DFT results

r2SCAN meta-GGA predicts that Tc3Pd (space group P63/mmc) has an ε_1 at 633 nm of 8.9 and an imaginary permittivity ε″ at 633 nm of 55.
r2SCAN meta-GGA predicts that Y2IrAuC (space group P4/mmm) has an ε_1 at 633 nm of 0.39 and an imaginary permittivity ε″ at 633 nm of 16.
r2SCAN meta-GGA gives Y2IrAu3Ga4 (space group P-4m2) an ε_1 at 633 nm of -3.5 and an imaginary permittivity ε″ at 633 nm of 16.
r2SCAN meta-GGA gives Mg2Pd3Al2 (space group R-3m) an ε_1 at 633 nm of -15 and an imaginary permittivity ε″ at 633 nm of 13.